Task: estimate the r2SCAN meta-GGA result for CaPtGa (Pnma).
Answer: bulk modulus K 92 GPa

Q: What does HSE06 with spin–orbit coupling give for positive charge carriers (holes) in Ba3YInS6 (R-3c, no. 167)?
A: The 600 K Seebeck coefficient when doped to 1e+18 carriers per cubic centimeter is 751 μV K⁻¹, the 600 K Seebeck coefficient when doped to 1e+19 carriers per cubic centimeter is 552 μV K⁻¹, the 600 K Seebeck coefficient when doped to 1e+20 carriers per cubic centimeter is 355 μV K⁻¹ and the 600 K Seebeck coefficient when doped to 1e+21 carriers per cubic centimeter is 163 μV K⁻¹.

Task: estimate the optPBE-vdW result for Nb5Pd (Cmmm, no. 65).
Answer: average volume per atom 17.7 Å³ per atom

Task: estimate the r2SCAN meta-GGA result for Y2NiZn (P4/mmm, no. 123).
Answer: E_f -0.37 eV/atom

Q: What does r2SCAN meta-GGA give for Hf2V2N3 (Imm2, no. 44)?
A: The intrinsic resistivity at 300 K is 107.2 μΩ-cm.

Task: estimate the r2SCAN+rVV10 shifted to the HSE06 gap result for SrCaAsCl (R3m, no. 160).
Answer: RI at 589 nm (polarization ⊥ c) 2.82 and refractive index along the c axis at 589 nm 2.57

Task: estimate the r2SCAN meta-GGA result for CuPt-ordered InGaP2 (R3m).
Answer: Fröhlich-model mass m* of valence-band holes 0.42 m_e and electron effective mass in the Fröhlich model 0.11 m_e

Task: estimate the r2SCAN meta-GGA result for Zr2Ru5SnSi2 (P4/mbm).
Answer: bare conduction-electron plasma energy Ep 1.56 eV, minimum unscreened plasma energy over polarizations 0.74 eV, lowest volume plasmon energy Ep 20.42 eV, solar absorptance αs (opaque) 50 %, visible light transmittance of a 10 nm film 19 % and width of the hyperbolic frequency range 0.14 eV

Task: estimate the r2SCAN+rVV10 result for LiIn3As2Se2 (P-4m2, no. 115).
Answer: mn* parallel to the (001) plane 0.088 m_e and effective electron mass in the c direction 0.11 m_e

Q: What does GGA-PBEsol give for zirconium-site tantalum (TaZr) in Zr2Pd9Zn (P4/mmm, no. 123) (1 out of 4)?
A: The energy of substitution is 1.09 eV.

Q: What does HSE06 hybrid DFT give for CoSn2F11 (Ibam)?
A: The max. abs. magnetic moment per Co atom (within atomic spheres) is 3.18 μB and the max. abs. magnetic moment per F atom (within atomic spheres) is 0.12 μB.

Task: estimate the r2SCAN+rVV10 result for K3AgSn3Se8 (P4/nbm, no. 125).
Answer: Sn 5p orbital occupancy per atom 2.0, Se 4p orbital occupancy per atom 4.7 and occupied Se 4p band center relative to the valence band maximum -2.08 eV

Task: estimate the r2SCAN+rVV10 with HSE06 band edges result for I41/amd ThCl4(001) on P4/nmm ThOS(001).
Answer: valence band lineup (film measured from the substrate) -2.09 eV and conduction band lineup (film measured from the substrate) 1.14 eV

Q: What does r2SCAN+rVV10 give for Ba2Pb(OH)6 (R-3, no. 148)?
A: The principal EFG component Vzz at the O site is 10.5 ×10²¹ V/m², the asymmetry parameter η of the O EFG tensor is 0.27, the unsigned quadrupole coupling constant (QCC) of O is 6.51 MHz, the highest-frequency O NQR line is 1.92 MHz, the principal EFG component Vzz at the H site is 3.74 ×10²¹ V/m² and the asymmetry parameter η of the H EFG tensor is 0.02.

Task: estimate the r2SCAN+D3(BJ)-ATM result for Cu substituting for Zn in a sheet of SnZnS2 (1 in 8) (remark: doubtful).
Answer: VBM depth below vacuum 5.98 eV

Task: estimate the r2SCAN+U result for CuCr(PO4)2 (P21/m) (at 300 K).
Answer: cubic force at classical thermal amplitudes (% of harmonic) 14, 4ph percentage of the scattering rate of heat-carrying modes 7 and tunnelling contribution as a percentage of thermal conductivity 3

Task: estimate the r2SCAN+rVV10 result for Ba2PtBiN (P4/mmm).
Answer: Ba 5p orbital occupancy per atom 6.0, Ba 5p-band center vs. EF (occupied states) -13.79 eV, Pt 5d orbital occupancy per atom 8.5, Pt 5d-band center vs. EF (occupied states) -3.72 eV, Bi 6s orbital occupancy per atom 1.8 and Bi 6s-band center vs. EF (occupied states) -10.12 eV

Q: What does r2SCAN meta-GGA give for Ti8MnCu3 (P4/mmm, no. 123)?
A: The Ti 3d projected DOS at the Fermi level (states/eV per Ti atom) is 0.57, the Mn 3d projected DOS at the Fermi level (states/eV per Mn atom) is 0.64 and the Cu 3d projected DOS at the Fermi level (states/eV per Cu atom) is 0.066.

Q: What does r2SCAN+rVV10 give for Pt (111) on a GaSb (111)B substrate, lattice match 4 (remark: this method failed a lab check: work of separation)?
A: The work of interfacial separation is 3.21 J/m2.

Task: estimate the DFT-LDA result for GaSiTe3 (C2/m, no. 12).
Answer: average volume per atom 28.1 Å³ per atom

Q: What does r2SCAN meta-GGA give for Cu3Cr4Te8 (Imm2, no. 44)?
A: The bulk modulus K is 62 GPa.

Q: What does r2SCAN meta-GGA give for Rb2MgCdF6 (P4/mmm, no. 123)?
A: The calculated largest gap near EF is 5.364 eV and the calculated gap between the highest occupied and lowest unoccupied levels is 5.364 eV.

Task: estimate the r2SCAN meta-GGA result for CaLaMg4Pt2 (Amm2, no. 38).
Answer: La 5d orbital occupancy per atom 2.7, La 5d-band center vs. EF (occupied states) -2.03 eV, La 4f orbital occupancy per atom 0.2, La 4f-band center vs. EF (occupied states) -1.84 eV, Pt 5d orbital occupancy per atom 9.4 and Pt 5d-band center vs. EF (occupied states) -3.36 eV

Task: estimate the r2SCAN+rVV10 with HSE06 band edges result for 1L-In2Se3-tet/1L-MoSeTe (remark: this method failed a lab check: barrier for holes).
Answer: valence band lineup (bottom layer measured from the top layer) 0.474 eV